First-principles data

HSE06 gives a Sr_Hf-Ca_Hf pair in monoclinic hafnia in P21/c, no. 14 a metastable (-3/-4) charge transition level above the VBM of 1.97 eV and a metastable (-3/-4) charge transition level below the CBM of 3.71 eV.